formula; space group; theory; result
CaPtGe2Si; I4mm; r2SCAN meta-GGA; "states at the Fermi level per eV per atom of its element (Ca 3d) 0.15; states at the Fermi level per eV per atom of its element (Pt 5d) 0.20; states at the Fermi level per eV per atom of its element (Ge 4s) 0.048; states at the Fermi level per eV per atom of its element (Ge 4p) 0.30; states at the Fermi level per eV per atom of its element (Si 3p) 0.29"
Pd2Au5Zn5; #12; r2SCAN meta-GGA; "states at the Fermi level per eV per atom of its element (Pd 4d) 0.16; states at the Fermi level per eV per atom of its element (Au 5d) 0.066; states at the Fermi level per eV per atom of its element (Zn 3d) 0.006"
La3IrAg2; #65; r2SCAN meta-GGA; "states at the Fermi level per eV per atom of its element (La 5d) 1.01; states at the Fermi level per eV per atom of its element (La 4f) 0.12; states at the Fermi level per eV per atom of its element (Ir 5d) 0.37; states at the Fermi level per eV per atom of its element (Ag 4d) 0.061"
PtAuSn6; #12; r2SCAN meta-GGA; "states at the Fermi level per eV per atom of its element (Pt 5d) 0.12; states at the Fermi level per eV per atom of its element (Au 5d) 0.048; states at the Fermi level per eV per atom of its element (Sn 5s) 0.050; states at the Fermi level per eV per atom of its element (Sn 5p) 0.55"
PtAgAuZn; #99; r2SCAN meta-GGA; "states at the Fermi level per eV per atom of its element (Pt 5d) 0.27; states at the Fermi level per eV per atom of its element (Ag 4d) 0.050; states at the Fermi level per eV per atom of its element (Au 5d) 0.060; states at the Fermi level per eV per atom of its element (Zn 3d) 0.008"
Zn11Ga17Al; Cm; r2SCAN meta-GGA; "states at the Fermi level per eV per atom of its element (Zn 3d) 0.012; states at the Fermi level per eV per atom of its element (Ga 4s) 0.10; states at the Fermi level per eV per atom of its element (Ga 4p) 0.29; states at the Fermi level per eV per atom of its element (Al 3p) 0.20"
V3Rh4Ga; #4; r2SCAN meta-GGA; "states at the Fermi level per eV per atom of its element (V 3d) 0.82; states at the Fermi level per eV per atom of its element (Rh 4d) 0.23; states at the Fermi level per eV per atom of its element (Ga 4s) 0.027; states at the Fermi level per eV per atom of its element (Ga 4p) 0.12"
BaPd2In; Pmmn; r2SCAN meta-GGA; "states at the Fermi level per eV per atom of its element (Ba 5d) 0.28; states at the Fermi level per eV per atom of its element (Pd 4d) 0.13; states at the Fermi level per eV per atom of its element (In 5s) 0.057; states at the Fermi level per eV per atom of its element (In 5p) 0.56"
VRh6Pt5; #65; r2SCAN meta-GGA; "states at the Fermi level per eV per atom of its element (V 3d) 0.60; states at the Fermi level per eV per atom of its element (Rh 4d) 1.17; states at the Fermi level per eV per atom of its element (Pt 5d) 0.72"
Rh4Ge3Si; #6; r2SCAN meta-GGA; "states at the Fermi level per eV per atom of its element (Rh 4d) 0.56; states at the Fermi level per eV per atom of its element (Ge 4s) 0.046; states at the Fermi level per eV per atom of its element (Ge 4p) 0.28; states at the Fermi level per eV per atom of its element (Si 3p) 0.24"
Y2Zn3In3; #47; r2SCAN meta-GGA; "states at the Fermi level per eV per atom of its element (Y 4d) 0.89; states at the Fermi level per eV per atom of its element (Zn 3d) 0.010; states at the Fermi level per eV per atom of its element (In 5s) 0.019; states at the Fermi level per eV per atom of its element (In 5p) 0.32"
FeIr; C2/m; r2SCAN meta-GGA; "states at the Fermi level per eV per atom of its element (Fe 3d) 0.76; states at the Fermi level per eV per atom of its element (Ir 5d) 0.54"
TaNi2Zn; #123; r2SCAN meta-GGA; "states at the Fermi level per eV per atom of its element (Ta 5d) 0.76; states at the Fermi level per eV per atom of its element (Ni 3d) 0.54; states at the Fermi level per eV per atom of its element (Zn 3d) 0.009"
InTi4S8; R-3m; r2SCAN meta-GGA; "states at the Fermi level per eV per atom of its element (In 5s) 0.057; states at the Fermi level per eV per atom of its element (In 5p) 0.039; states at the Fermi level per eV per atom of its element (Ti 3d) 0.83; states at the Fermi level per eV per atom of its element (S 3p) 0.073"
Ba4InIr3O12; #12; r2SCAN meta-GGA; "states at the Fermi level per eV per atom of its element (Ba 5d) 0.053; states at the Fermi level per eV per atom of its element (In 5s) 0.004; states at the Fermi level per eV per atom of its element (In 5p) 0.021; states at the Fermi level per eV per atom of its element (Ir 5d) 0.97; states at the Fermi level per eV per atom of its element (O 2p) 0.20"
GdNi2Hg; #51; r2SCAN meta-GGA; "states at the Fermi level per eV per atom of its element (Gd 5d) 0.63; states at the Fermi level per eV per atom of its element (Gd 4f) 0.037; states at the Fermi level per eV per atom of its element (Ni 3d) 0.63; states at the Fermi level per eV per atom of its element (Hg 5d) 0.027"
NpB2C; #166; r2SCAN meta-GGA; "states at the Fermi level per eV per atom of its element (Np 6d) 0.18; states at the Fermi level per eV per atom of its element (Np 5f) 0.90; states at the Fermi level per eV per atom of its element (B 2p) 0.061; states at the Fermi level per eV per atom of its element (C 2p) 0.074"
NiPt4Au; #123; r2SCAN meta-GGA; "states at the Fermi level per eV per atom of its element (Ni 3d) 0.68; states at the Fermi level per eV per atom of its element (Pt 5d) 0.65; states at the Fermi level per eV per atom of its element (Au 5d) 0.18"
nickel monoboride; #63; r2SCAN meta-GGA; "states at the Fermi level per eV per atom of its element (Ni 3d) 0.33; states at the Fermi level per eV per atom of its element (B 2p) 0.16"
Ti2GaSi; P21/m; r2SCAN meta-GGA; "states at the Fermi level per eV per atom of its element (Ti 3d) 0.89; states at the Fermi level per eV per atom of its element (Ga 4s) 0.004; states at the Fermi level per eV per atom of its element (Ga 4p) 0.086; states at the Fermi level per eV per atom of its element (Si 3p) 0.053"
Ca7Pd2Au2; #44; r2SCAN meta-GGA; "states at the Fermi level per eV per atom of its element (Ca 3d) 0.35; states at the Fermi level per eV per atom of its element (Pd 4d) 0.067; states at the Fermi level per eV per atom of its element (Au 5d) 0.027"
Y3CuAl3Sn2; P-62m; r2SCAN meta-GGA; "states at the Fermi level per eV per atom of its element (Y 4d) 0.60; states at the Fermi level per eV per atom of its element (Cu 3d) 0.13; states at the Fermi level per eV per atom of its element (Al 3p) 0.19; states at the Fermi level per eV per atom of its element (Sn 5s) 0.015; states at the Fermi level per eV per atom of its element (Sn 5p) 0.25"
CoMnN2; #122; r2SCAN meta-GGA; "states at the Fermi level per eV per atom of its element (Co 3d) 0.56; states at the Fermi level per eV per atom of its element (Mn 3d) 0.24; states at the Fermi level per eV per atom of its element (N 2p) 0.11"
Sc2TiNbN4; #10; r2SCAN meta-GGA; "states at the Fermi level per eV per atom of its element (Sc 3d) 0.23; states at the Fermi level per eV per atom of its element (Ti 3d) 0.96; states at the Fermi level per eV per atom of its element (Nb 4d) 0.93; states at the Fermi level per eV per atom of its element (N 2p) 0.11"
Hf2FeSb; #11; r2SCAN meta-GGA; "states at the Fermi level per eV per atom of its element (Hf 5d) 0.60; states at the Fermi level per eV per atom of its element (Fe 3d) 0.50; states at the Fermi level per eV per atom of its element (Sb 5s) 0.015; states at the Fermi level per eV per atom of its element (Sb 5p) 0.13"
Mg6Pd2In; #71; r2SCAN meta-GGA; "states at the Fermi level per eV per atom of its element (Pd 4d) 0.10; states at the Fermi level per eV per atom of its element (In 5s) 0.048; states at the Fermi level per eV per atom of its element (In 5p) 0.50"
Ge2Te2S; #36; r²SCAN+rVV10; "states at the Fermi level per eV per atom of its element (Ge 4s) 0.16; states at the Fermi level per eV per atom of its element (Ge 4p) 0.11; states at the Fermi level per eV per atom of its element (Te 5s) 0.017; states at the Fermi level per eV per atom of its element (Te 5p) 0.54; states at the Fermi level per eV per atom of its element (S 3p) 0.20"
CePtIn4; #63; r2SCAN meta-GGA; "states at the Fermi level per eV per atom of its element (Ce 5d) 0.44; states at the Fermi level per eV per atom of its element (Ce 4f) 0.45; states at the Fermi level per eV per atom of its element (Pt 5d) 0.14; states at the Fermi level per eV per atom of its element (In 5s) 0.046; states at the Fermi level per eV per atom of its element (In 5p) 0.21"
ZrTiNb3; #63; r2SCAN meta-GGA; "states at the Fermi level per eV per atom of its element (Zr 4d) 1.39; states at the Fermi level per eV per atom of its element (Ti 3d) 1.44; states at the Fermi level per eV per atom of its element (Nb 4d) 1.36"
Y3Al4; #71; r2SCAN meta-GGA; "states at the Fermi level per eV per atom of its element (Y 4d) 0.74; states at the Fermi level per eV per atom of its element (Al 3p) 0.23"
LaNiN; #131; r2SCAN meta-GGA; "states at the Fermi level per eV per atom of its element (La 5d) 0.16; states at the Fermi level per eV per atom of its element (La 4f) 0.046; states at the Fermi level per eV per atom of its element (Ni 3d) 0.48; states at the Fermi level per eV per atom of its element (N 2p) 0.24"
HfTiCu2; #59; r2SCAN meta-GGA; "states at the Fermi level per eV per atom of its element (Hf 5d) 0.78; states at the Fermi level per eV per atom of its element (Ti 3d) 0.70; states at the Fermi level per eV per atom of its element (Cu 3d) 0.099"